Calculated properties

| crystal | space group | system | method | remark | E_vac − E_CBM [eV] |
|---|---|---|---|---|---|
| (010)-oriented ZnMgS2 surface | No. 33 | terminated by ZnMgS2 over ZnMgS2, pattern: 1 of 2 that end so, from the bulk band edges | r²SCAN | - | 3.09 |
| (01-12)-oriented AuKF6 surface | No. 166 | terminated by F over 2 F, from the bulk band edges | r²SCAN | - | 6.72 |
| CdAt2 | No. 166 | free-standing 2D crystal, number of layers: 1 | TASK | - | 3.09 |
| Al10Ge2O19 | Cmc21 | (010) surface, ending in AlO2 over Al, from the bulk band edges | r²SCAN | - | 4.83 |
| (10-2)-oriented Ti2K6O7 surface | No. 14 | terminated by KO over K, from the bulk band edges | HSE06 | - | -0.19 |
| (101)-oriented BeMgSi2P4 surface | No. 82 | terminated by Mg over P and Si, from the bulk band edges | HSE06 | - | 3.17 |
| (120)-oriented AlZnON surface | No. 29 | terminated by AlZnON over AlZnON, from the bulk band edges | r²SCAN | - | 3.42 |
| (0001)-oriented HgK4As2 surface | No. 166 | terminated by K over As, from the bulk band edges | r2SCAN+rVV10 | - | 1.47 |
| (10-10)-oriented hexagonal WSi2 surface | - | terminated by 2 Si over Si, from the bulk band edges | r²SCAN | - | 4.33 |
| (210)-oriented GaIn3Sb4 surface | No. 215 | terminated by Sb over InGa, from the bulk band edges | r2SCAN+rVV10 | - | 4.45 |
| (100)-oriented PtY2BaO5 surface | No. 127 | terminated by Y over 2 O, from the bulk band edges | r²SCAN | - | 0.60 |
| (11-20)-oriented Ag2CaSe2 surface | No. 164 | 4.3 Å thick | r2SCAN+D4 | - | 3.42 |
| NaNb3O8 | Ibam | (101) surface, ending in half a plane of O over O, from the bulk band edges | r²SCAN | - | 5.31 |
| (100)-oriented Cu2BiYO2S2 surface | No. 99 | terminated by BiCuOS over YCuOS, from the bulk band edges | HSE06 | - | 3.30 |
| CaMoF6 | R-3 | (0001) surface, ending in half a plane of Ca over 3 F, from the bulk band edges | r2SCAN+U | - | 5.79 |
| Ca2BeSi2O7 | P-421m | (110) surface, ending in SiO over 2 O, from the bulk band edges | HSE06 | - | 1.42 |
| Ba2ScInS5 | Cmc21 | (100) surface, ending in Ba2ScInS5 over Ba2ScInS5, from the bulk band edges | HSE06 | - | 2.64 |
| (-111)-oriented Sn2Se3S surface | No. 2 | terminated by Se over S, from the bulk band edges | r2SCAN+rVV10 | - | 5.58 |
| (11-20)-oriented MnK2F6 surface | No. 186 | terminated by 2 F over K2MnF2, from the bulk band edges | r2SCAN+U | - | 4.95 |
| Sr2BiV3O11 | P-1 | (100) surface, ending in half a plane of O over O, half a plane of O and V, from the bulk band edges | r²SCAN | - | 4.34 |
| (001)-oriented HfBa2O4 surface | No. 139 | terminated by O over Ba, from the bulk band edges | r²SCAN | - | 0.01 |
| ZrIn2I6 | No. 148 | free-standing 2D crystal, number of layers: 1 | LDA | - | 4.25 |
| (100)-oriented double perovskite MoMgSr2O6 surface | No. 87 | terminated by O over O, from the bulk band edges | r²SCAN | - | 3.87 |
| VSe2H | - | sheet, two layers, turned 180°, Se over H | r²SCAN | - | 4.38 |
| (11-20)-oriented In5N3As2 surface | No. 166 | 3.5 Å thick | HSE06 | doubtful: this k-mesh is coarse for a metal | 4.32 |
| (10-1)-oriented 4M-YSeF surface | - | terminated by Se (out of YSe) over F, from the bulk band edges | r²SCAN | - | 3.39 |
| (110)-oriented half-Heusler RhThSb surface | - | 4.7 Å thick | GGA-PBEsol | - | 3.07 |
| Zn3WN4 | Pmn21 | (001) surface, ending in N over Zn3W, from the bulk band edges | HSE06 | - | 4.40 |
| AgCd2InS4 | Cm | (010) surface, ending in AgCd2InS4 over AgCd2InS4, from the bulk band edges | r2SCAN+rVV10 | - | 4.98 |
| (010)-oriented Pd3Nb2S8 surface | No. 55 | terminated by S over Pd and S, from the bulk band edges | HSE06 | - | 4.98 |
| (100)-oriented NH4K5Zn4Sn5S17 surface | No. 119 | terminated by S over 2 K, Sn and ZnS5, from the bulk band edges | HSE06 | - | 2.92 |
| Ag3(NO3)2(N3) | Cmc21 | (010) surface, ending in N over NO4, from the bulk band edges | HSE06 | - | 3.11 |